Calculated properties

We ran r2SCAN on Pd5GaAs in P4/mmm (remark: has imaginary modes) and found that its most imaginary phonon frequency is -21 cm-1 and its highest phonon frequency is 272 cm-1.
We ran r2SCAN on monoclinic Zr2S3 in C2/m (remark: has imaginary modes) and found that its most imaginary phonon frequency is -72 cm-1 and its highest phonon frequency is 380 cm-1.
When tetragonal AgYF4 in P4/mmm is calculated with r2SCAN (remark: has imaginary modes), the most imaginary phonon frequency is -63 cm-1, the highest phonon frequency is 453 cm-1 and the highest longitudinal phonon frequency at gamma is 442 cm-1.
We ran r2SCAN on cubic Ti4O3N in Pm-3m (remark: has imaginary modes) and found that its most imaginary phonon frequency is -248 cm-1 and its highest phonon frequency is 535 cm-1.
When hexagonal WTe2 in P-6m2 is calculated with r2SCAN+rVV10 (remark: has imaginary modes), the most imaginary phonon frequency is -7 cm-1 and the highest phonon frequency is 247 cm-1.
We ran r2SCAN+U on Rb2KFeF6 in Fm-3m (remark: has imaginary modes) and found that its most imaginary phonon frequency is -56 cm-1, its highest phonon frequency is 542 cm-1 and its highest longitudinal phonon frequency at gamma is 542 cm-1.
We ran r2SCAN on Ba2PdCrO6 in P-3m1 (remark: has imaginary modes) and found that its most imaginary phonon frequency is -43 cm-1.
When monoclinic SnSrBa2Se4 in P2/m is calculated with r2SCAN+rVV10 (remark: has imaginary modes), the most imaginary phonon frequency is -46 cm-1, the highest phonon frequency is 185 cm-1 and the highest longitudinal phonon frequency at gamma is 185 cm-1.